Calculated properties

Nb2Ni5Te6 (P-1)
functional: r2SCAN+rVV10
conventional cell volume (Z = 2): 529.4 Å³

Ba2BiInS5 (Cmc21)
functional: DFT-r2SCAN
cell volume (Z = 4): 999.4 Å³
volume per atom: 27.76 Å³